Computed values

We ran r2SCAN+rVV10 on Cs₂HgSnO₄ (I-4) and found that its atomic volume is 20.8 Å³/atom.
We ran DFT-r2SCAN on TiRhAs (F-43m) and found that its shear modulus is 61.1 GPa, its elastic modulus is 164 GPa, its Poisson's ratio (μ) is 0.34, its crystal density is 7.47 g cm⁻³, its bulk modulus (K) is 171 GPa and its universal anisotropy index (5G_V/G_R + K_V/K_R − 6) is 0.41.
We ran DFT-r2SCAN on strontium hafnate (Imma) and found that its V_zz(Sr) is -4.47 ×10²¹ V/m², its quadrupole asymmetry parameter for strontium is 0.47, its Sr quadrupolar coupling constant C_Q (absolute value) is 33.0 MHz, its highest-frequency Sr NQR line is 5.40 MHz, its V_zz(Hf) is -3.77 ×10²¹ V/m² and its quadrupole asymmetry parameter for hafnium is 0.67.
When LiAlSeS (Cc) is calculated with r2SCAN shifted to the HSE06 gap, the refractive index at 589 nm at 17° to the c axis is 2.15, the refractive index along the b axis at 589 nm is 2.17 and the refractive index at 589 nm in a direction 54° from the a axis is 2.19.